DFT results

According to BEEF-vdW, LiSc2BiO6 [R3] has a unit cell volume (hexagonal axes, Z = 3) of 377.9 Å³. According to r2SCAN+rVV10, NbV3O10 [P-4m2] has a volume of the unit cell (14 atoms) of 179.5 Å³. According to LDA, Mg2PtSi [P6_3/mmc] has a volume of the conventional unit cell (Z = 2) of 131.5 Å³. At the r2SCAN level, CeHf7O16 [P1] shows a conventional cell volume of 275.3 Å³ and a number of atoms in the cell of 24. At the r2SCAN level, SrCu2O3 [Cmmm] shows a conventional cell volume of 159.0 Å³ and a number of atoms in the cell of 12. At the PBE level, CuAu-I ordered InGaAs2 [P-4m2] shows a unit cell volume of 106.4 Å³ and a number of formula units Z of 1. According to r2SCAN, SrRh4Sb2 [P42/mnm] has a unit-cell volume (14 atoms) of 265.6 Å³ and a volume per atom of 18.97 Å³. According to r2SCAN, Ti3NbB4 [Amm2] has a unit cell volume of 172.8 Å³ and a number of formula units Z of 2. According to r2SCAN+rVV10, PrPt5 [P6/mmm] has a unit cell volume (Z = 1) of 109.9 Å³ and a volume per atom of 18.31 Å³. At the MACE-MPA-0 (machine-learned potential) level, LaPd4Hg [F-43m] shows a volume of the unit cell (24 atoms) of 462.0 Å³. At the PBEsol level, Hf2Au2In [P4_2/mnm] shows a volume of the unit cell of 389.9 Å³ and a number of formula units Z of 4. At the r2SCAN level, Cu2Ga2Al4TeS9 [P1] shows a cell volume V of 378.9 Å³ and a number of formula units Z of 1.